{"compound": "Cu2InSi", "space_group": "P21/m, monoclinic", "method": "r²SCAN", "ρλ product along the least favorable axis [×10⁻¹⁶ Ω m²]": 13.8}
{"compound": "ScPd8Sb2", "space_group": "Immm, orthorhombic", "method": "r²SCAN", "ρλ product along the least favorable axis [×10⁻¹⁶ Ω m²]": 32.6}
{"compound": "Fe3Co3Si2", "space_group": "Pmmm, orthorhombic", "method": "r²SCAN", "ρλ product along the least favorable axis [×10⁻¹⁶ Ω m²]": 18.1, "degree of spin polarization of the current [%]": 94}
{"compound": "Ca2Mg2Zn15", "space_group": "R-3m, rhombohedral", "method": "r²SCAN", "ρλ product along the least favorable axis [×10⁻¹⁶ Ω m²]": 15.6}
{"compound": "Mg6NbGa12", "space_group": "R-3", "method": "r²SCAN", "ρλ product along the least favorable axis [×10⁻¹⁶ Ω m²]": 17.4}
{"compound": "Y3RuSn3", "space_group": "C2/m", "method": "r²SCAN", "ρλ product along the least favorable axis [×10⁻¹⁶ Ω m²]": 46.1, "degree of spin polarization of the current [%]": 7}
{"compound": "Zr2Al3", "space_group": "P4/m", "method": "r²SCAN", "ρλ product along the least favorable axis [×10⁻¹⁶ Ω m²]": 19.1}
{"compound": "ScTiSe3", "space_group": "C2/m, monoclinic", "method": "r²SCAN", "ρλ product along the least favorable axis [×10⁻¹⁶ Ω m²]": 297}
{"compound": "Gd2Co2Hg", "space_group": "Cmmm, orthorhombic", "method": "r²SCAN", "ρλ product along the least favorable axis [×10⁻¹⁶ Ω m²]": 21.7, "degree of spin polarization of the current [%]": -23}
{"compound": "Rh5Pt4Zn", "space_group": "Pmmm, orthorhombic", "method": "r²SCAN", "ρλ product along the least favorable axis [×10⁻¹⁶ Ω m²]": 9.50}
{"compound": "La3ScMg2", "space_group": "Cmmm, orthorhombic", "method": "r²SCAN", "ρλ product along the least favorable axis [×10⁻¹⁶ Ω m²]": 24.6, "degree of spin polarization of the current [%]": 1}
{"compound": "NbV2Sn", "space_group": "P4/mmm, tetragonal", "method": "r²SCAN", "ρλ product along the least favorable axis [×10⁻¹⁶ Ω m²]": 22.6}